r²SCAN+rVV10 with HSE06 band edges run on interface between copper(111) and Mg-terminated potassium magnesium fluoride (001) (cubic perovskite structure) finished: electron barrier = 5.00 eV
r²SCAN with hybrid band edges run on 4H-SiC–a-Al₀.₈Zr₀.₂O₁.₆ interface (remark: a learned potential made the glass; this method failed a lab check: barrier for electrons) finished: electron barrier = 1.23 eV
r²SCAN with HSE06 band edges run on ZrPt3 on 4H-SiC(000-1) (remark: this method failed its lab check) finished: electron barrier = 1.01 eV, hole barrier = 2.13 eV
r²SCAN+rVV10 with HSE06 band edges run on CuAu(101) on Ta2O5(111) (B-type pentoxide structure) finished: electron barrier = 1.33 eV
r²SCAN with HSE06 band edges run on Ca5Si3 on SiGe(001) finished: electron barrier = 0.411 eV, hole barrier = 0.623 eV
r²SCAN+rVV10 with HSE06 band edges run on cubic copper(100) on monoclinic arsenic telluride (201), lattice match 2 (remark: this method failed a lab check: a barrier's change between two metals on one substrate) finished: electron barrier = 0.455 eV, hole barrier = 0.210 eV
r²SCAN+rVV10 with HSE06 band edges run on interface between tantalum(110) and tantalum pentoxide (100) (B-type pentoxide structure) finished: electron barrier = 1.09 eV [observed: Ta on Ta2O5: Schottky barrier for electrons 1.1 eV (film, bottom electrode)]
r²SCAN+rVV10 with HSE06 band edges run on interface between chromium(110) and zinc aluminate (001) (spinel structure) finished: electron barrier = 1.80 eV
r²SCAN with HSE06 band edges run on zirconium on top of InAlP₂(110) (remark: this method failed a lab check: a barrier's change between two contacts on one III–V crystal; this method failed a lab check: a barrier's change between two nitrides or other such compounds on Si or Ge) finished: electron barrier = 0.936 eV, hole barrier = 1.30 eV
r²SCAN with HSE06 band edges run on zirconium monogermanide on top of germanium(001) finished: electron barrier = 0.52 eV, hole barrier = 0.13 eV
r²SCAN with hybrid band edges run on gallium nitride–a-Zr₀.₇Al₀.₃O₁.₈₅ interface (remark: a learned potential made the glass; this method failed a lab check: barrier for electrons) finished: electron barrier = 1.495 eV
r²SCAN with HSE06 band edges run on HfB2 on BAs(001) (remark: this method failed a lab check: a barrier's change between two contacts on one III–V crystal; this method failed a lab check: a barrier's change between two nitrides or other such compounds on Si or Ge) finished: electron barrier = 1.22 eV, hole barrier = 0.54 eV
r²SCAN+rVV10 with HSE06 band edges run on rhodium(100)/1L zirconium diselenide contact (remark: this method failed a lab check: a barrier's change between two contacts, against spectra) finished: electron barrier = 0.385 eV, hole barrier = 0.658 eV
r²SCAN with hybrid band edges run on amorphous Hf0.6Mg0.4O1.6 on Si (remark: a learned potential made the glass; this method failed its lab check) finished: electron barrier = 1.627 eV, hole barrier = 3.495 eV
r²SCAN+rVV10 with HSE06 band edges run on hexagonal zirconium(0001) on rhombohedral MgAl₂Se₄(0001) (remark: this method failed a lab check: a barrier's change between two metals on one substrate) finished: electron barrier = 0.12 eV, hole barrier = 1.84 eV
r²SCAN+rVV10 with HSE06 band edges run on hexagonal cadmium(0001) on hafnium oxide (100) (Pca2₁) (remark: this method failed a lab check: a barrier's change between two metals on one substrate) finished: electron barrier = 1.11 eV, hole barrier = 4.93 eV